CrRuO₄ (Cmmm, No. 65) by r2SCAN -> cell volume V 120.7 Å³, number of atoms in the cell 12, volume per atom 10.05 Å³
Fe₄B₃ (Immm, No. 71) by r2SCAN -> cell volume V (Z = 2) 123.1 Å³
1T-HfSe2 (P-3m1) by PBE+D3(BJ) -> cell volume V (3 atoms) 72.52 Å³, volume per atom 24.17 Å³
TaZr₂Se₄Te₂ (P3m1, No. 156) by HSE06+D3(BJ) -> cell volume V (Z = 1) 214.0 Å³
TiO (P-6m2) by GFN1-xTB (tight binding) -> cell volume V (Z = 1) 20.70 Å³
GeVO₄ (Cmmm, No. 65) by r2SCAN -> cell volume V 114.5 Å³, number of atoms in the cell 12
Cd₂SrCl₆ (P-31m, No. 162) by r²SCAN+rVV10 -> cell volume V 243.2 Å³, number of formula units Z 1
ZrPt2Se3Te3 (P3m1) by HSE06+D3(BJ) -> cell volume V (9 atoms) 201.2 Å³
GaBH₄Cl₂ (P2₁/m, No. 11) by PBE+D3 -> cell volume V (Z = 2) 262.6 Å³
Ca₂SeTe (R-3m, No. 166) by PET-OMAD-S (machine-learned potential) -> cell volume V (hexagonal axes) 337.2 Å³, number of formula units Z 3
SnCaN₂ (P4/nmm, No. 129) by LDA -> cell volume V 121.3 Å³, number of atoms in the cell 8, volume per atom 15.16 Å³
ScHfNi4Al2 (P-6m2) by SevenNet-l3i5 (machine-learned potential) -> cell volume V (8 atoms) 116.3 Å³, volume per atom 14.54 Å³